{"compound": "Bi4InAg3Sr2", "space_group": "P-4m2", "method": "r²SCAN+rVV10", "cell volume [Å³]": 294.0, "number of atoms in the cell": 10, "volume per atom [Å³]": 29.40}
{"compound": "W2CuYO8", "space_group": "P2/c", "method": "HSE06 hybrid DFT", "cell volume (Z = 2) [Å³]": 298.6}
{"compound": "hexagonal diamond Si", "method": "DFT (PBE)", "cell volume (4 atoms) [Å³]": 81.72, "volume per atom [Å³]": 20.43}
{"compound": "Sc4AlC2Bi", "space_group": "P-6m2", "method": "r2SCAN meta-GGA", "cell volume [Å³]": 146.1, "number of formula units Z": 1, "volume per atom [Å³]": 18.26}
{"compound": "Al4Ni7Y", "space_group": "Pm", "method": "MACE-MPA-0 (machine-learned potential)", "cell volume [Å³]": 159.9, "number of atoms in the cell": 12}
{"compound": "Ru2Ge", "space_group": "P-62m", "method": "HISS+SOC", "cell volume [Å³]": 124.5, "number of formula units Z": 3}
{"compound": "SnAu2Sc2Ge", "space_group": "P-4m2", "method": "PET-OMat-S (machine-learned potential)", "cell volume [Å³]": 131.4, "number of formula units Z": 1}
{"compound": "BeLiAs", "space_group": "P4/nmm", "method": "DFT (PBEsol)", "cell volume [Å³]": 84.85, "number of atoms in the cell": 6}